Computed values

## MnCo2Ge (Fm-3m)
DFT-PBEsol results
cell volume (Z = 4): 180.6 Å³

## TiAl3-type TaPd3
DFT (LDA) results
cell volume: 116.6 Å³
number of formula units Z: 2
volume per atom: 14.58 Å³

## LaSc2Cu (P4mm)
HSE12s results
cell volume: 100.7 Å³
number of atoms in the cell: 4
volume per atom: 25.17 Å³

## LaRh2Si2 (I4/mmm)
DFT (LDA) results
cell volume: 168.2 Å³
number of formula units Z: 2
volume per atom: 16.82 Å³

## HfO2 (P42/nmc)
DFT-PBEsol results
cell volume (6 atoms): 65.37 Å³

## CdMg3S3Se (R3m)
DFT-PBEsol results
cell volume (hexagonal axes): 574.8 Å³
number of atoms in the cell: 24
volume per atom: 23.95 Å³

## In6Se7 (P21/m)
DFT-PBEsol results
cell volume: 652.9 Å³
number of atoms in the cell: 26
volume per atom: 25.11 Å³

## Zr4SnPN2 (P-6m2)
DFT-PBEsol results
cell volume: 126.9 Å³
number of formula units Z: 1
volume per atom: 15.87 Å³